Simulation summary

We ran evGW@r²SCAN on Cd5Hg2STe6 (space group Cm) (+2.4% biaxial strain in the (001) plane) and found that its theoretical Eg^dir is 0.836 eV.